First-principles data

According to r2SCAN+U, scaled to measurement, Ag2Cd2P3S9 (R32) has an E_em(Mn²⁺) from r²SCAN+U of 1.50 eV.
At the r2SCAN+U, scaled to measurement level, Mg27Te23S4 (F-43m) shows an E_em(Mn²⁺) from r²SCAN+U of 2.58 eV.
According to r2SCAN+U, scaled to measurement, Li2CaGeO4 (I-42m) has an E_em(Mn²⁺) from r²SCAN+U of 2.29 eV.
At the r2SCAN+U, scaled to measurement level, Sr2MgTeO6 (C2/m) shows an E_em(Mn²⁺) from r²SCAN+U of 2.06 eV.